{"formula": "Sb2Te3", "sg": "R-3m", "case": "sheet, 2 layers", "xc": "DFT (LDA)", "cleaving energy [J/m2]": 0.3}
{"formula": "cubic Tl3VSe4", "sg": "#217", "xc": "DFT-HSE06", "calculated VBM–CBM gap [eV]": 2.3}
{"formula": "vacancy-ordered double perovskite Cs2PtI6", "xc": "DFT-PBEsol", "lowest ω_opt(Γ) (< 0 if imaginary) [cm-1]": 23.70}
{"formula": "cubic Y3InB", "sg": "#221", "case": "(110)-oriented surface", "xc": "DFT-r2SCAN", "vacuum work function [eV]": 2.7}